Simulation summary

| compound | symmetry | case | method | result |
|---|---|---|---|---|
| Dy3CuGeSe7 | P63 | Mg on Cu's site, in the growth that favours it most | r2SCAN with HSE06 band edges | defect formation energy of the +1 charge state for E_F at the valence band edge -0.24 eV; defect formation energy of the 0 charge state for E_F at the valence band edge 1.77 eV |
| BaAg2ZnIn | Imm2 | - | r2SCAN | absolute value of eQV_zz/h at the zinc nucleus 9.52 MHz; Zn NQR frequency ν_NQR (highest line) 2.85 MHz; electric field gradient V_zz at In -7.90 ×10²¹ V/m²; η_Q(In) 0.90; absolute value of eQV_zz/h at the indium nucleus 147 MHz; In NQR frequency ν_NQR (highest line) 22.9 MHz |